Simulation summary

formula, space group, case, theory, remark, result
magnesium chromium vanadium oxide (Mg₁₄CrVO₁₆), "P4/mmm, No. 123", -, r2SCAN, -, average spin moment ms per Cr site including the moments it induces 3.98 μ_B; average spin moment ms per V site including the moments it induces 2.96 μ_B
Se48 Si23 Sn1, "C2, No. 5", (131̄)-oriented surface, r2SCAN+rVV10, -, surface formation energy 0.1 J/m^2
AgCrSnS3, Cmcm, -, r2SCAN, -, mean atoms-in-molecules (AIM) charge on Ag 0.27 e; mean atoms-in-molecules (AIM) charge on Cr 1.42 e; mean atoms-in-molecules (AIM) charge on Sn 1.10 e; mean atoms-in-molecules (AIM) charge on S -0.93 e
CsTbZnSe3, Cmcm, "Tb vacancy, in the growth that favours it most", r2SCAN+rVV10 with HSE06 band edges, further charges may be stable, formation energy in the +3 charge state with the Fermi level at the valence band maximum 2.05 eV; formation energy in the +2 charge state with the Fermi level at the valence band maximum 1.78 eV; formation energy in the +1 charge state with the Fermi level at the valence band maximum 1.68 eV; formation energy in the 0 charge state with the Fermi level at the valence band maximum 2.46 eV; formation energy in the -1 charge state with the Fermi level at the valence band maximum 3.18 eV; formation energy in the -2 charge state with the Fermi level at the valence band maximum 4.25 eV
CoRu5Ir6, Immm, -, r2SCAN, -, "Drude plasma energy ħΩ_p 4.88 eV; root mean square (RMS) electron velocity on the Fermi surface 3.80 ×10⁵ m/s; electrical resistivity times electron MFP 8.63 ×10⁻¹⁶ Ω m²; ωp,min 4.50 eV; largest intraband plasma frequency 5.20 eV; ρλ product along the best axis 7.77 ×10⁻¹⁶ Ω m²"
B6 O18 Rh1 Sr6 Y1, "R3̄, No. 148", Li(Sr), HSE06, further charges may be stable, (0/1−) level relative to the valence band maximum 1.04 eV; (0/1−) level's depth below the conduction band minimum 3.35 eV
calcium actinium copper sulfide (Ca₂AcCuS₄), "Cmcm, No. 63", -, r2SCAN+SOC, -, spin-splitting energy ΔE (VB) 0.00 meV; valence-band spin-splitting constant 0.00 eV Å; SOC-induced conduction-band spin splitting 0.00 meV; conduction-band spin-splitting constant α 0.00 eV Å
intermetallic LaScGa, "P4/nmm, No. 129", -, r2SCAN, -, n(Ga 4s) per atom summed over filled states 1.2; EF-referenced center of mass of the occupied Ga 4s partial DOS -6.11 eV; n(Ga 4p) per atom summed over filled states 2.6; EF-referenced center of mass of the occupied Ga 4p partial DOS -1.42 eV